RPBE predicts that La3S4 in I-43d has a total magnetic moment per formula unit of 0.00 μB.
r2SCAN predicts that LaTaRu4Ge3 in I4mm has a total magnetic moment per formula unit of 0.00 μB.
r²SCAN+rVV10 gives Cs6CdBr6Cl2 in Fm-3m a total magnetic moment per formula unit of 0.00 μB.
r2SCAN gives ScV6Ge4Sb2 in P6/mmm a total magnetic moment per formula unit of 0.63 μB.
r2SCAN predicts that LuZnPO in R-3m has a total magnetic moment per formula unit of 0.00 μB.
r2SCAN predicts that NaMgBi in F-43m has a total magnetic moment per formula unit of 0.00 μB.
r2SCAN predicts that YInAl2O6 in Pmn21 has a total magnetic moment per formula unit of 0.00 μB.
r2SCAN predicts that HoIr in Pm-3m (remark: in its own antiferromagnetic order; 4f moments left out) has a total magnetic moment per formula unit of 0.00 μB.
r²SCAN+U predicts that FeV2O6 in P1 has a total magnetic moment per formula unit of 0.00 μB.
r2SCAN predicts that SrCuMnAs2 in I-4m2 has a total magnetic moment per formula unit of 4.0 μB.
r²SCAN+rVV10 gives Be18Hf18TiTe18 in Pmm2 a total magnetic moment per formula unit of 0.00 μB.
r2SCAN gives CaCu2Co2AuGe2O12 in Pnnn a total magnetic moment per formula unit of 1.0 μB.